Compound, Space group, Method, Result
AlB4N5, I-4m2, DFT (LDA), volume of the unit cell (20 atoms) 131.2 Å³
cubic BAs, -, MACE-MPA-0+D3(BJ) (machine-learned potential), volume of the unit cell (Z = 4) 108.7 Å³
tungstenite (WS2), P63/mmc, DFT (LDA), volume of the unit cell (6 atoms) 102.0 Å³
SnGe, P3m1, DFT (r2SCAN), volume of the unit cell 348.2 Å³; number of formula units Z 6; volume per atom 29.02 Å³
YBS3, C2/m, vdW-DF2, volume of the unit cell (20 atoms) 394.5 Å³; volume per atom 19.73 Å³
KTaF6, Fm-3m, MS2, volume of the unit cell 760.3 Å³; number of atoms in the cell 32
Ra3Bi4O12, P4/mmm, DFT (r2SCAN), volume of the unit cell (Z = 1) 321.1 Å³; volume per atom 16.90 Å³
Cd3Mg3TeS3Se2, Cm, DFT (PBEsol), volume of the unit cell 631.2 Å³; number of atoms in the cell 24; volume per atom 26.30 Å³
PbSnSe2, R-3m, DFT (r2SCAN), volume of the unit cell (hexagonal axes) 338.4 Å³; number of formula units Z 3
SrMgS2, P4/mmm, r²SCAN+rVV10, volume of the unit cell (4 atoms) 92.21 Å³
Mg2Sc3Ag, P4/mmm, MACE-MPA-0 (machine-learned potential), volume of the unit cell (Z = 1) 133.1 Å³
RaDyAgS3, C2/m, r²SCAN+rVV10, volume of the unit cell 604.8 Å³; number of formula units Z 4
LiRhPtBi, F-43m, DFT (PBEsol), volume of the unit cell (16 atoms) 261.5 Å³; volume per atom 16.35 Å³
PtSnTe, P213, DFT (r2SCAN), volume of the unit cell 280.3 Å³; number of formula units Z 4
Co2PtNi3, Amm2, EAM (force field), volume of the unit cell (12 atoms) 136.6 Å³
CoSe, P63/mmc, optB88-vdW, volume of the unit cell (Z = 2) 58.86 Å³
ordered MgS0.25Se0.75, Pm, DFT (PBEsol), volume of the unit cell (8 atoms) 201.4 Å³; volume per atom 25.18 Å³
PbIn2O4, C2/m, DFT (r2SCAN), volume of the unit cell 226.0 Å³; number of formula units Z 2
Hf5IrGa2, I4/mmm, MS-B86bl, volume of the unit cell 294.3 Å³; number of atoms in the cell 16
NiMgTi2O6, R3, CHGNet 0.3.0 (machine-learned potential), volume of the unit cell (hexagonal axes) 313.3 Å³; number of atoms in the cell 30
Fe2NiPd, P4/mmm, DFT (r2SCAN), volume of the unit cell (Z = 1) 49.88 Å³; volume per atom 12.47 Å³
YScTa2Ga4As4, C222, DFT (PBEsol), volume of the unit cell 412.4 Å³; number of atoms in the cell 24
ScPb2BiO6, P21/c, DFT (PBEsol), volume of the unit cell 278.7 Å³; number of atoms in the cell 20; volume per atom 13.93 Å³
double perovskite Sr2YbSbO6, -, DFT (r2SCAN), volume of the unit cell (20 atoms) 276.0 Å³